| Compound | Symmetry | Functional | Remark | Result |
|---|---|---|---|---|
| Sr-Y-Pd compound SrYPd₂ | Amm2, No. 38 | r²SCAN | - | net magnetic moment 0.00 μB per formula unit |
| Pd-Ni-Ag compound Pd₉NiAg₂ | P4/mmm, No. 123 | WC | doubtful: the k-mesh, or the interpolation on it, may be too coarse; another spin order may be lower | total magnetic moment 1.52 μB per formula unit |
| rubidium copper iodide (RbCu₂I₃) | Cmcm, No. 63 | r²SCAN+rVV10 | - | net moment 0.00 μB/formula unit |
| K4ScPa3Te8 | R-3m | r²SCAN+rVV10 | - | total magnetic moment per formula unit 0.00 μB |
| Pr₃AsO₆ | Cmc2₁, No. 36 | r²SCAN | 4f moments left out | magnetic moment 0.00 μB/formula unit |
| TiCu₄Po₄ | P-43m, No. 215 | r²SCAN | - | magnetic moment 0.00 μB per formula unit |
| Mg16MnSn15O48 | R3 | r²SCANh | the magnetic order is undecided | total magnetic moment per formula unit 3.00 μB |
| Ba2NiRhP2 | Cmc21 | r²SCAN | the magnetic order is undecided | magnetic moment per formula unit 0.00 μB |
| strontium lead oxide (SrPbO₂) | C2/c, No. 15 | r²SCAN | - | M_tot 0.00 μB per formula unit |
| magnesium rhodium silicide (Mg₂Rh₃Si) | R-3m, No. 166 | r²SCAN | - | total magnetic moment per formula unit 0.00 μB |
| MoReTe4 | P-6m2 | HSE06 | doubtful: the run may have ended in a false, metastable or unconverged electronic or spin state; another spin order may be lower | M_tot 0.88 μB per formula unit |
| cesium barium tin iodide (Cs₂BaSnI₆) | P4/mmm, No. 123 | HSEsol | - | total magnetic moment 0.00 μB per formula unit |
| TiIr | Cmmm | r²SCAN | - | net moment 0.00 μB/formula unit |
| Ti-Ni-Cu compound Ti₂Ni₃Cu₃ | R32, No. 155 | revTPSS | - | total magnetic moment 0.00 μB per formula unit |
| sodium nitride (NaN₃) | R-3m, No. 166 | r²SCAN | - | net moment 0.00 μB/formula unit |
| lithium ruthenium fluoride (LiRuF₆) | R-3, No. 148 | r²SCAN+SOC | other calculations of this phase find no net moment | total magnetic moment per formula unit 2.99 μB |
| Hg₆Si₂O₇ | C2/m, No. 12 | PBE | - | magnetic moment 0.00 μB/formula unit |
| sodium palladium telluride (Na₂PdTe) | P-3m1, No. 164 | r²SCAN+rVV10 | - | magnetic moment 0.00 μB/formula unit |
| AgMgPuCl6 | P-31c | r²SCAN+U | - | magnetic moment 5.00 μB per formula unit |
| Ti-Zr-V compound TiZr₂V | F-43m, No. 216 | LDA | another spin order may be lower | net magnetic moment 1.35 μB per formula unit |
| rhenium cobalt nitride (Re₂CoN) | P-6m2, No. 187 | r²SCAN | - | total magnetic moment 0.00 μB/formula unit |
| KNaLaNbO5 | P4/nmm | HSE06 | - | magnetic moment per formula unit 0.00 μB |
| platinum phosphide (PtP₂) | R-3m, No. 166 | r²SCAN+rVV10 | - | total magnetic moment per formula unit 0.00 μB |
| LiCuMn2O6 | R3 | r²SCAN | - | magnetic moment per formula unit 4.0 μB |
| lithium iron aluminum oxide (Li₃FeAl₂O₆) | P4₃2₁2, No. 96 | r²SCAN+U | the magnetic order is undecided | net magnetic moment 5.00 μB per formula unit |
| Sn₂(OH)Cl₂F₃ | C2/m, No. 12 | r²SCAN+rVV10 | - | net moment 0.00 μB/formula unit |
| lambda-LaBO₃ | - | r²SCAN+rVV10 | - | total magnetic moment 0.00 μB per formula unit |
| calcium manganese oxide (Ca₂Mn₃O₈) | C2/m, No. 12 | r²SCAN | - | total spin moment 0.00 μB per formula unit |
| SrSmCuSe3 | Cmcm | PBE | 4f moments left out | total magnetic moment per formula unit 0.00 μB |
| CsLaTe2 | R-3m | r²SCAN+rVV10 | - | total spin moment 0.00 μB/formula unit |
| CoSiPt₄ | Cmmm, No. 65 | PBEsol | another spin order may be lower | total spin moment per formula unit 1.96 μB |
| lanthanum lutetium arsenide (LaLuAs) | I4/mmm, No. 139 | r²SCAN+rVV10 | the magnetic order is undecided | magnetic moment 0.00 μB per formula unit |